{"compound": "Cd3BeSe4", "space_group": "P-43m", "system": "Li on Be's site, in the growth that favours it most", "method": "r2SCAN+rVV10 with HSE06 band edges", "remark": "further charges may be stable", "formation energy with Fermi level at valence band top (charge +1) [eV]": 1.18, "formation energy with Fermi level at valence band top (charge -1) [eV]": 1.08}
{"compound": "hexagonal Hf₂TaMn₃", "space_group": "P6₃/mmc", "method": "DFT-r2SCAN", "states at the Fermi level per eV per atom of its element (Hf 5d)": 0.79, "states at the Fermi level per eV per atom of its element (Ta 5d)": 0.53, "states at the Fermi level per eV per atom of its element (Mn 3d)": 0.56}
{"compound": "α-Sr₃(PO₄)₂", "method": "AM05", "isotropic shear modulus [GPa]": 42.4, "isotropic Young's modulus [GPa]": 109, "isotropic Poisson's ratio": 0.289, "elastic constant C11 [GPa]": 142, "elastic constant C12 [GPa]": 61.1, "elastic constant C13 [GPa]": 48.8}
{"compound": "trigonal CaZn₂Sb₂(0001) surface", "space_group": "P3̄m1", "method": "DFT-r2SCAN", "surface energy [J/m2]": 0.33}
{"compound": "tetragonal BaZnAlGe₂", "space_group": "I4̄m2", "method": "DFT-r2SCAN", "interband ε2 (0.5 eV)": 40, "interband ε2 (0.75 eV)": 16, "interband ε2 (1 eV)": 9.7, "interband ε2 (1.25 eV)": 11, "interband ε2 (1.5 eV)": 10, "interband ε2 (2 eV)": 11}
{"compound": "tetragonal Ba₂AuIn₃Sn₄", "space_group": "P4̄m2", "method": "DFT-r2SCAN", "mean Bader charge (Ba) [e]": 1.32, "mean Bader charge (Au) [e]": -0.93, "mean Bader charge (In) [e]": -0.10, "mean Bader charge (Sn) [e]": -0.36}
{"compound": "monoclinic Pt₃GaB", "space_group": "P2₁/m", "method": "DFT-r2SCAN", "states at the Fermi level per eV per atom of its element (Pt 5d)": 0.18, "states at the Fermi level per eV per atom of its element (Ga 4s)": 0.057, "states at the Fermi level per eV per atom of its element (Ga 4p)": 0.19, "states at the Fermi level per eV per atom of its element (B 2p)": 0.16}
{"compound": "orthorhombic Cs₂FeCrS₄", "space_group": "Fddd", "method": "r2SCAN+rVV10", "mean Bader basin volume (Cs) [Å³]": 37.7, "mean Bader basin volume (Fe) [Å³]": 12.1, "mean Bader basin volume (Cr) [Å³]": 10.7, "mean Bader basin volume (S) [Å³]": 33.3}